With r²SCAN+rVV10, we obtain for gallium bismuthide (GaBi) (No. 69) a bulk modulus of 54 GPa. Calculations on KNb6Se8 (No. 147) with r²SCAN+rVV10 yield a bulk modulus of 89 GPa. Calculations on Ba2Pd6BP (No. 166) with r2SCAN yield a bulk modulus of 103 GPa. With r2SCAN, we obtain for Y3AgAl2 (P4/mmm) a bulk modulus of 67 GPa. With MACE-MPA-0 (machine-learned potential), we obtain for ZrPt3Ge2Si2 (No. 6) a bulk modulus of 122 GPa. Calculations on C16H6O10V2 (No. 98) with r²SCAN+rVV10 yield a bulk modulus of 43 GPa. With r2SCAN, we obtain for AcCd2 (No. 74) a bulk modulus of 46 GPa. Calculations on ScMgZn10 (Pmmm) with r2SCAN yield a bulk modulus of 87 GPa. Calculations on Ta6NiGa2 (P-62m) with r2SCAN yield a bulk modulus of 208 GPa. Calculations on Fe12NiPd3 (No. 221) with PBEsol yield a bulk modulus of 199 GPa. With HSE06, we obtain for Mg4Ag3In (P4/mmm) a bulk modulus of 57 GPa. With r2SCAN, we obtain for Hf3NiZn2Al3 (No. 189) a bulk modulus of 138 GPa. Calculations on Sr2ZrO4 (No. 138) with r2SCAN yield a bulk modulus of 125 GPa. Measurements on AlSb (F-43m) find a bulk modulus of 58.2 GPa (zincblende). With LDA, we obtain for aluminum antimonide (AlSb) a bulk modulus of 56 GPa. Calculations on Hf3ZrCo4 (R-3m) with r2SCAN yield a bulk modulus of 147 GPa. With r2SCAN, we obtain for Mn3FeIr12 (No. 123) a bulk modulus of 291 GPa.